Within DFT-PBEsol, CaZn2P2 (P-3m1) is found to have a unit cell volume (Z = 1) of 92.76 Å³ and a volume per atom of 18.55 Å³.
LiUGeO5 (C2/c) was studied in r2SCAN+U, where its conventional cell volume (32 atoms) equals 441.9 Å³.
RbCu2I3 (Cmcm) was studied in r2SCAN+rVV10, where its unit cell volume equals 792.7 Å³ and its number of formula units Z equals 4.
Within DFT-PBEsol, NaLiAs2Se4 (Cm) is found to have a unit-cell volume of 357.6 Å³ and a number of atoms in the cell of 16.
Al3PBi2 (P3m1) was studied in LAK, where its volume of the conventional unit cell (Z = 2) equals 351.2 Å³ and its volume per atom equals 29.26 Å³.
Na2CuSiO4 (P42/m) was studied in r2SCAN+U, where its unit-cell volume (Z = 2) equals 197.8 Å³.
CsCl-type LiAg (Pm-3m) was studied in vdW-DF, where its unit cell volume equals 33.33 Å³ and its number of atoms in the cell equals 2.
Within DFT-r2SCAN, TaPd5 (C2/m) is found to have a unit cell volume (12 atoms) of 181.4 Å³.
MnRhO2(SeO3) (Pc) was studied in r2SCAN+U+rVV10, where its unit cell volume equals 716.2 Å³, its number of atoms in the cell equals 64 and its volume per atom equals 11.19 Å³.
Within DFT-r2SCAN, Ba2Pd6ZnAs (C2/m) is found to have a cell volume V (20 atoms) of 437.0 Å³.
Ca5Cu (P4/mmm) was studied in DFT-r2SCAN, where its conventional cell volume equals 212.9 Å³ and its number of formula units Z equals 1.
Within r2SCAN+rVV10, MoCrAs2P2 (Cm) is found to have a unit cell volume (Z = 2) of 176.5 Å³.